First-principles data

At the r²SCAN+rVV10 level, AgIrBr6 (C2/m, no. 12) shows a mean Bader basin volume V_Bader of Ag of 19.5 Å3, a mean Bader basin volume V_Bader of Ir of 15.9 Å3 and a mean Bader basin volume V_Bader of Br of 31.5 Å3. At the DFT (r2SCAN) level, V2MoPt8 (C2/m, no. 12) shows a mean Bader basin volume V_Bader of V of 9.2 Å3, a mean Bader basin volume V_Bader of Mo of 12.1 Å3 and a mean Bader basin volume V_Bader of Pt of 16.7 Å3. According to DFT (r2SCAN), ScRuAl2 (P21/m, no. 11) has a mean Bader basin volume V_Bader of Sc of 11.4 Å3, a mean Bader basin volume V_Bader of Ru of 31.9 Å3 and a mean Bader basin volume V_Bader of Al of 11.8 Å3. At the DFT (r2SCAN) level, BaNiIn4 (Pmma, no. 51) shows a mean Bader basin volume V_Bader of Ba of 29.3 Å3, a mean Bader basin volume V_Bader of Ni of 17.1 Å3 and a mean Bader basin volume V_Bader of In of 26.7 Å3. According to DFT (r2SCAN), ZrNiAl-type TbPdAl has a mean Bader basin volume V_Bader of Tb of 17.3 Å3, a mean Bader basin volume V_Bader of Pd of 28.2 Å3 and a mean Bader basin volume V_Bader of Al of 14.0 Å3. At the r²SCAN+rVV10 level, BaAgS5 (C2/c) shows a mean Bader basin volume V_Bader of Ag of 19.9 Å3, a mean Bader basin volume V_Bader of Ba of 26.4 Å3 and a mean Bader basin volume V_Bader of S of 24.6 Å3. At the DFT (r2SCAN) level, Sc2NiGa8 (P4/mmm, no. 123) shows a mean Bader basin volume V_Bader of Sc of 11.1 Å3, a mean Bader basin volume V_Bader of Ni of 13.7 Å3 and a mean Bader basin volume V_Bader of Ga of 17.9 Å3. According to r²SCAN+U, SrMo2(PO4)3 (P-1, no. 2) has a mean Bader basin volume V_Bader of Sr of 19.1 Å3, a mean Bader basin volume V_Bader of Mo of 11.7 Å3, a mean Bader basin volume V_Bader of P of 2.8 Å3 and a mean Bader basin volume V_Bader of O of 16.2 Å3.